DFT results

formula & space group & case & method & remark & result & measured \\
\hline
Cr3BO6 & Pnma & at 600 K & r2SCAN+U & - & frequency below which heat is carried in 100 nm grains (50%) 127 cm-1; frequency below which heat is carried in 100 nm grains (90%) 245 cm-1 & - \\
Cu2SnGeAs4 & I-4 & - & DFT-r2SCAN & - & interband ε2 (3 eV) 8.6; interband ε2 (5 eV) 9.4 & - \\
NaAg2HCl4 & Fmm2 & - & r2SCAN shifted to the HSE06 gap & - & refractive index at 589 nm (along a) 1.94; refractive index at 589 nm (along b) 1.77; refractive index at 589 nm (along c) 1.86 & - \\
Ti2Mo5Co & Pmmm & +3% uniaxial strain along [100], other dimensions held & EAM (force field) & - & energy relative to the unstrained cell 13.43 meV/atom; uniaxial stress, positive in tension 8.919 GPa & - \\
La4AuAsSe2 & P2/m & - & r2SCAN+rVV10 & - & calculated band gap 0.00 eV & - \\
NaMn2CrF8 & Cmmm & - & r2SCAN+SOC & - & orbital moments (spins along c, Cr) -0.027 μB; orbital moments (spins along b, Cr) -0.026 μB & - \\
Ca3TeO6 (calcium orthotellurate) & R-3 & - & DFT-r2SCAN & - & volume 13.3 Å³ per atom & - \\
Ba3CaPt & Pm-3m & - & DFT-r2SCAN & - & mean Bader charge (Ba) 0.94 e; mean Bader charge (Ca) -1.04 e; mean Bader charge (Pt) -1.79 e & - \\
Ca6Au3Ge5 & Cm & - & DFT-r2SCAN & - & electrons per atom (filled shells, Au 5d) 9.7; band centre from the Fermi level (filled shells, Au 5d) -4.75 eV; electrons per atom (filled shells, Ge 4s) 1.6; band centre from the Fermi level (filled shells, Ge 4s) -8.37 eV; electrons per atom (filled shells, Ge 4p) 3.7; band centre from the Fermi level (filled shells, Ge 4p) -2.30 eV & - \\
La2RuSe & P4/mmm & - & mBEEF & - & volume 26.7 Å³ per atom & - \\
CaYAg2Ga4 & Amm2 & - & DFT-r2SCAN & - & absorption of a small sphere in water (400 to 700 nm) 15 μm²/μm³; absorption of a small sphere in water (700 to 1350 nm) 4.5 μm²/μm³ & - \\
C13H11N3O2Os & P-1 & - & r2SCAN+rVV10 & - & cohesive energy with spin-orbit coupling 5.26 eV/atom & - \\
TiMnRuSn & I-4m2 & - & DFT-r2SCAN & - & Neel temperature 421 K; mean field temperature 576 K; Curie Weiss temperature -863 K; magnon bandwidth 91 meV & - \\
MgZnSeS & R3m & N_Se defect & r2SCAN with HSE06 band edges & further charges may be stable & transition level above valence band (0/-1) 0.40 eV; transition level below conduction band (0/-1) 2.62 eV & - \\
Tl2Zn3TcF12 & R-3m & - & DFT-r2SCAN & - & magnetic moment 0.17 μB per atom & - \\
Ta5NbIr2 & P-4m2 & 193Ir Mössbauer spectrum & DFT-r2SCAN & - & isomer shift against Ir metal (Ir) 1.43 mm/s & - \\
amorphous HfSiO4 & - & Ga on Si's site, mean over sites & DFT-HSE06 & this method failed its lab check; a learned potential made the glass & transition level above valence band (0/-1) 1.00 eV; transition level below conduction band (0/-1) 4.94 eV; transition level above valence band (-1/-3) 4.97 eV; transition level below conduction band (-1/-3) 0.97 eV & - \\
Sr2BN2Br & R-3m & - & DFT-r2SCAN & - & quadrupole coupling size (B) 3.48 MHz; highest NQR line (B) 1.74 MHz; field gradient Vzz (N) -0.53 ×10²¹ V/m²; field gradient's asymmetry (N) 0.00; quadrupole coupling size (N) 0.262 MHz; highest NQR line (N) 0.196 MHz & - \\
beta-iron disilicide & - & Cd_Si defect (site 2 of 2), 3.12% Cd & DFT-HSE06 & - & calculated widest gap near the Fermi level 0.450 eV; calculated gap between filled and empty levels 0.446 eV; net spin moment of the cell 1.992 μB; largest spin moment on one atom 1.960 μB & undoped FeSi2 (orthorhombic β, Cmce): band gap = 0.85 eV (298 K, direct) \\
Y2S6O21 & P-1 & - & DFT-r2SCAN & - & mean Bader charge (Y) 2.44 e; mean Bader charge (S) 4.03 e; mean Bader charge (O) -1.38 e & - \\
TiNb3CN3 & P3m1 & - & MACE-MPA-0 (machine-learned potential) & - & formation energy -1.01 eV per atom & - \\
Sr2Au4SnSi3 & P-4m2 & - & DFT-r2SCAN & - & unscreened plasma energy of free electrons 5.37 eV; least unscreened plasma energy over polarisations 4.94 eV; lowest plasmon 12.98 eV; plasmonic quality −ε1/ε2 at 633 nm 0.33; sunlight absorbed by an opaque piece 38 %; daylight through a 10 nm film 37 % & - \\
BaMgSn6 & P4/mmm & - & DFT-r2SCAN & - & colour CIELAB (L*) 82; colour CIELAB (a*) -2; colour CIELAB (b*) 2; colour CIELAB (C*) 3 & - \\
CaMgB14 & Imma & B vacancy, site 8h at 0 0.14 0.38 & r2SCAN with HSE06 band edges & - & transition level above valence band (0/-1) 1.45 eV; transition level below conduction band (0/-1) 0.32 eV; transition level above valence band (-1/-2) 1.61 eV; transition level below conduction band (-1/-2) 0.17 eV & - \\